Computed values

Within r2SCAN+rVV10 with HSE06 band edges, I on Se's site in BaSe3 [P-421m] (site 4e at 0.19 0.69 0.48) is found to have a number of unpaired electrons per defect of charge +1 of 0.00, a number of unpaired electrons per defect of charge 0 of 1 and a number of unpaired electrons per defect of charge -1 of 0.00.
Within r2SCAN with HSE06 band edges, Ba on the Sn site in perovskite barium stannate is found to have a number of unpaired electrons per defect of charge +2 of 2, a number of unpaired electrons per defect of charge 0 of 0.00, a number of unpaired electrons per defect of charge -1 of 1 and a number of unpaired electrons per defect of charge -2 of 0.00.
Fe on Sc's site in thortveitite-type Sc2Ge2O7 [C2/m] was studied in r2SCAN with HSE06 band edges (remark: further charges may be stable; The perfect crystal gains by a distortion that a defect or a carrier set off in another calculation, so it is probably unstable at 0 K, and these numbers are for the undistorted form), where its number of unpaired electrons per defect of charge +3 equals 2, its number of unpaired electrons per defect of charge +2 equals 3, its number of unpaired electrons per defect of charge +1 equals 4, its number of unpaired electrons per defect of charge 0 equals 5, its number of unpaired electrons per defect of charge -1 equals 4 and its number of unpaired electrons per defect of charge -3 equals 0.00.
Within r2SCAN with HSE06 band edges, F on O's site in Al11O15N [P1] (site 1a at 0.5 1.0 0.25) (remark: further charges may be stable) is found to have a number of unpaired electrons per defect of charge +1 of 0.00 and a number of unpaired electrons per defect of charge 0 of 1.